Task: estimate the DFT (r2SCAN) result for Bi4Ni4Hf3 (I-42m, No. 121).
Answer: theoretical minimum direct band gap with spin-orbit coupling 0.98 eV

Task: estimate the DFT (r2SCAN) result for Zr4InN2S (P-6m2, No. 187).
Answer: modulus of elasticity in shear 85.7 GPa, E 217 GPa, transverse contraction ratio 0.27, density ρ 6.89 g/cm^3, bulk modulus under hydrostatic loading 156 GPa and universal anisotropy index A^U 0.14

Task: estimate the DFT (r2SCAN) result for the (100) face of Ti2LiO4 spinel.
Answer: vacuum work function 2.58 eV

Task: estimate the r2SCAN + spin-orbit coupling result for OsK4O6 (R-3c, No. 167).
Answer: spin-orbit-induced spin splitting in the valence band 0.00 meV, VB spin-splitting coefficient α 0.00 eV Å, conduction-band spin splitting 0.00 meV and conduction-band spin-splitting coefficient α 0.00 eV Å

Task: estimate the DFT (r2SCAN) result for NbTa2Si2 (P4/mbm, No. 127).
Answer: stiffness matrix element C11 388 GPa, stiffness matrix element C12 136 GPa, stiffness matrix element C13 147 GPa, stiffness matrix element C33 322 GPa, stiffness matrix element C44 147 GPa and stiffness matrix element C66 125 GPa

Task: estimate the DFT (r2SCAN) result for NbFeKSe3 (P21/m, No. 11).
Answer: effective mass of electrons along the crystallographic b axis 0.37 m_e and me* along [101] 2.2 m_e

Task: estimate the BLYP result for TiCrMo2N4 (P-3m1, No. 164).
Answer: mean atomic volume 10.0 A^3/atom

Task: estimate the r2SCAN-L result for Heusler Co2MnGa (Fm-3m).
Answer: near-Fermi-level density of states (DOS, window half-width ≈ 0.2 eV) 0.588 states/eV per atom, mean Fermi velocity ⟨vF⟩ 2.071 10⁵ m/s, electron spin polarization in an energy window around EF 53.47 % and maximum spin magnetic moment on a single atom 2.803 μ_B
As measured, it has an ordered moment of 3 μB (L21, for Mn).

Q: What does DFT (r2SCAN) give for YAgC2O6 (C2/c, No. 15)?
A: The n-type DOS effective mass is 0.85 m_e, the electron effective density of states (Nc) at 300 K is 2e+19 cm⁻³, the gap to the next-higher conduction band is 1.48 eV, the effective mass of a hole (m*h) is 19 m_e, the hole DOS effective mass is 19 m_e and the valence-band effective DOS at 300 K is 2.1e+21 cm⁻³.

Task: estimate the DFT (r2SCAN) result for LaPdCuAl5 (Imm2).
Answer: unscreened free-electron (Drude) plasma energy 4.48 eV, lowest unscreened intraband plasma energy over electric-field directions 4.03 eV, energy of the lowest plasmon mode 14.41 eV, solar absorptance αs (opaque) 40 %, light transmittance τv of a 10 nm layer 15 % and bandwidth of hyperbolic dispersion 0.00 eV

Q: What does DFT (r2SCAN) give for Ba2Fe4AsP3 (Amm2)?
A: The bulk modulus K is 63 GPa.

Task: estimate the r2SCAN+rVV10 result for Al2Co (Fm-3m, No. 225).
Answer: formation energy -0.20 eV per atom